Yb$_2$Ag$_3$RuSi$_4$ (space group C222) by TPSS -> density of states within about 0.4 eV of the Fermi level 0.456 states/eV per atom
CaCdSn$_2$Se$_4$ (space group P2/m), vacant Ca site by DFT-HSE06 -> transition level above valence band (0/-1) 0.00 eV, transition level below conduction band (0/-1) 0.27 eV, transition level above valence band (-1/-2) 0.00 eV, transition level below conduction band (-1/-2) 0.27 eV
L-antimony(III) oxyfluoride by DFT-r2SCAN -> bulk modulus 26 GPa
BaNiO3-type barium titanium selenide by r2SCAN+rVV10 -> resistivity times mean free path along worst axis 131 ×10⁻¹⁶ Ω m²
ordered Mg$_{0.25}$Cd$_{0.75}$Te (space group Cm), (010)-oriented surface, 11.5 Å thick film by DFT-PBEsol -> surface energy 0.26 J/m²
amorphous Si86Sr8Al6 oxide by r2SCAN+rVV10 (remark: a learned potential made the glass; the cells have voids) -> Cahill-Pohl minimum thermal conductivity at 300 K 1.0 W/(m K), Cahill-Pohl minimum thermal conductivity at high temperature 1.1 W/(m K), longitudinal speed of sound 5.53 km/s, transverse speed of sound 3.29 km/s
Ti2V3S4Se6 (space group P3m1) by r2SCAN+rVV10 -> lowest optical phonon at the zone centre (negative if imaginary) 17.86 cm⁻¹
Ho$_2$Si$_4$CN$_6$ (space group P2$_1$/c), vacant Ho site, 4e (0.17, 0.07, 0.91) by DD-RSH-CAM (remark: further charges may be stable; 4f levels left out) -> transition level above valence band (+2/-2) 1.04 eV, transition level below conduction band (+2/-2) 3.97 eV, transition level above valence band (-2/-3) 2.02 eV, transition level below conduction band (-2/-3) 2.99 eV
ZrSe$_2$/MoTe$_2$ van der Waals heterostructure by r2SCAN+rVV10 with HSE06 band edges (remark: this method failed a lab check: barrier for holes) -> hole barrier from the lower sheet into the upper 0.768 eV
TaSe2H (space group R3m), on the lattice of TaS2H by HSE06+D3 -> theoretical band gap 1.98 eV
SrScAgSeTe$_2$ (space group Cmcm), (010)-oriented surface, 14.1 Å thick film by DFT-r2SCAN -> surface ionization energy 3.29 eV
TaNbN (space group P4/nmm) by rev-vdW-DF2 -> density of states within about 0.2 eV of the Fermi level 0.585 states/eV per atom, shear modulus (Hill average) 112.9 GPa, Young's modulus (Hill average) 296.3 GPa, elastic constant C11 441.9 GPa, elastic constant C12 173.2 GPa, elastic constant C13 184.0 GPa